| Compound | Space group | Functional | Result |
|---|---|---|---|
| Pt4Co | I4/m, tetragonal | r2SCAN | unit cell volume (10 atoms) 147.0 Å³; volume per atom 14.70 Å³ |
| TmV17B36 | P6/mmm, hexagonal | PBEsol | volume of the conventional unit cell 422.8 Å³; number of atoms in the cell 54 |
| C17H16ClCuN3O2 | P21 | r²SCAN+rVV10 | unit-cell volume (80 atoms) 801.6 Å³ |
| calcium orthostannate | Pbam, orthorhombic | SevenNet-0 (machine-learned potential) | unit-cell volume (Z = 2) 189.0 Å³ |
| Ni7B | P6_3/mmc, hexagonal | r2SCAN | unit cell volume (Z = 2) 159.7 Å³ |
| Pr6MoO12 | R-3, rhombohedral | r²SCAN+rVV10 | conventional cell volume (hexagonal axes) 878.9 Å³; number of formula units Z 3; volume per atom 15.42 Å³ |
| barium manganese fluoride | Cmc2_1, orthorhombic | r²SCANh | conventional cell volume (24 atoms) 379.0 Å³; volume per atom 15.79 Å³ |
| aluminum nitride | P6_3/mmc, hexagonal | rev-vdW-DF2 | unit cell volume 61.83 Å³; number of atoms in the cell 4 |
| boron antimonide | R-3m, rhombohedral | r²SCAN+D3(BJ) | conventional cell volume (hexagonal axes, Z = 6) 219.6 Å³ |
| B4P4N4Se3 | P3 | r2SCAN | volume of the unit cell 1227 Å³; number of atoms in the cell 45; volume per atom 27.26 Å³ |
| V2TcSi | P4_122, tetragonal | r2SCAN | volume of the unit cell 206.1 Å³; number of atoms in the cell 16 |
| BaLaNi2P2 | P6_3/mmc, hexagonal | r2SCAN | unit cell volume (Z = 2) 247.1 Å³ |